DFT results

Task: estimate the r2SCAN+rVV10 result for Pb₂DyUS₆ in #146.
Answer: non-4f contribution to the total magnetic moment 0.00 μB per formula unit

Q: What does r2SCAN meta-GGA give for Ho2Fe17C3 in R-3m?
A: The non-4f contribution to the total magnetic moment is 41.83 μB per formula unit, the non-4f contribution to the magnetisation is 1.79 T and the degree of spin polarisation at the Fermi energy in per cent (4f moments omitted) is 38.

Task: estimate the r2SCAN meta-GGA result for Pr₄MgCo in #216.
Answer: non-4f contribution to the total magnetic moment 0.00 μB per formula unit

Q: What does r2SCAN meta-GGA give for Pr₃Cu₂CmO₈ in #99?
A: The non-4f contribution to the total magnetic moment is 0.00 μB per formula unit.